r2SCAN meta-GGA run on CaIn2O4 (space group Pnma) finished: E_form = -2.26 eV atom⁻¹
r2SCAN+rVV10 with HSE06 band edges run on CuPt-ordered InAs0.5P0.5 (space group R3m), interstitial phosphorus (P_i), in the growth limit that most favours this defect finished: ΔE_f(q = +3) with the Fermi energy at the VBM = 2.71 eV, ΔE_f(q = +2) with the Fermi energy at the VBM = 2.56 eV, ΔE_f(q = +1) with the Fermi energy at the VBM = 2.62 eV, ΔE_f(q = 0) with the Fermi energy at the VBM = 2.86 eV, ΔE_f(q = -1) with the Fermi energy at the VBM = 4.04 eV